amorphous La66Si19Zr15 oxide
functional: r²SCAN+rVV10
remark: a learned potential made the glass
harmonic heat capacity (500 K): 0.436 J/(g K)
harmonic heat capacity (600 K): 0.449 J/(g K)

Sb<sub>54</sub>Te<sub>46</sub> glass
functional: r²SCAN+rVV10
remark: a learned potential made the glass
harmonic heat capacity (500 K): 0.199 J/(g K)
harmonic heat capacity (600 K): 0.199 J/(g K)

Si<sub>0.9</sub>Ba<sub>0.1</sub>O<sub>0.671</sub>N<sub>0.82</sub> glass
functional: r²SCAN+rVV10
remark: a learned potential made the glass
harmonic heat capacity (500 K): 0.799 J/(g K)
harmonic heat capacity (600 K): 0.853 J/(g K)

Ge<sub>31</sub>Te<sub>56</sub>Se<sub>13</sub> glass
functional: r²SCAN+rVV10
remark: a learned potential made the glass
harmonic heat capacity (100 K): 0.185 J/(g K)
harmonic heat capacity (150 K): 0.210 J/(g K)
harmonic heat capacity (200 K): 0.222 J/(g K)
harmonic heat capacity (250 K): 0.228 J/(g K)
harmonic heat capacity (300 K): 0.231 J/(g K)
harmonic heat capacity (400 K): 0.234 J/(g K)

Ge<sub>50</sub>In<sub>20</sub>Te<sub>30</sub> glass
functional: r²SCAN+rVV10
remark: a learned potential made the glass
harmonic heat capacity (500 K): 0.252 J/(g K)
harmonic heat capacity (600 K): 0.253 J/(g K)

Si<sub>0.78</sub>B<sub>0.13</sub>Al<sub>0.09</sub>O<sub>0.405</sub>N<sub>0.99</sub> glass
functional: r²SCAN+rVV10
remark: a learned potential made the glass
harmonic heat capacity (100 K): 0.186 J/(g K)
harmonic heat capacity (150 K): 0.341 J/(g K)
harmonic heat capacity (200 K): 0.484 J/(g K)
harmonic heat capacity (250 K): 0.610 J/(g K)
harmonic heat capacity (300 K): 0.717 J/(g K)
harmonic heat capacity (400 K): 0.880 J/(g K)

non-crystalline Ta<sub>64</sub>Ca<sub>16</sub>Fe<sub>11</sub>Au<sub>9</sub>
functional: r²SCAN
remark: a learned potential made the glass; the alloy has partly unmixed
harmonic heat capacity (500 K): 0.169 J/(g K)
harmonic heat capacity (600 K): 0.170 J/(g K)

67.5HfO<sub>2</sub>–19.2Al<sub>2</sub>O<sub>3</sub>–13.2Ta<sub>2</sub>O<sub>5</sub> glass (mol%)
functional: r²SCAN+rVV10
remark: a learned potential made the glass
harmonic heat capacity (500 K): 0.387 J/(g K)
harmonic heat capacity (600 K): 0.402 J/(g K)

Si<sub>0.57</sub>Al<sub>0.26</sub>Zr<sub>0.11</sub>B<sub>0.06</sub>O<sub>0.826</sub>N<sub>0.676</sub> glass
functional: r²SCAN+rVV10
remark: a learned potential made the glass
harmonic heat capacity (500 K): 0.881 J/(g K)
harmonic heat capacity (600 K): 0.938 J/(g K)

69HfO<sub>2</sub>–31SrO glass (mol%)
functional: r²SCAN+rVV10
remark: a learned potential made the glass
harmonic heat capacity (100 K): 0.138 J/(g K)
harmonic heat capacity (150 K): 0.197 J/(g K)
harmonic heat capacity (200 K): 0.242 J/(g K)
harmonic heat capacity (250 K): 0.274 J/(g K)
harmonic heat capacity (300 K): 0.298 J/(g K)
harmonic heat capacity (400 K): 0.327 J/(g K)

91.9HfO<sub>2</sub>–8.1La<sub>2</sub>O<sub>3</sub> glass (mol%)
functional: r²SCAN+rVV10
remark: a learned potential made the glass
harmonic heat capacity (100 K): 0.121 J/(g K)
harmonic heat capacity (150 K): 0.177 J/(g K)
harmonic heat capacity (200 K): 0.221 J/(g K)
harmonic heat capacity (250 K): 0.253 J/(g K)
harmonic heat capacity (300 K): 0.276 J/(g K)
harmonic heat capacity (400 K): 0.306 J/(g K)

Si<sub>0.56</sub>Ca<sub>0.44</sub>O<sub>1.174</sub>N<sub>0.258</sub> glass
functional: r²SCAN+rVV10
remark: a learned potential made the glass
harmonic heat capacity (500 K): 0.903 J/(g K)
harmonic heat capacity (600 K): 0.949 J/(g K)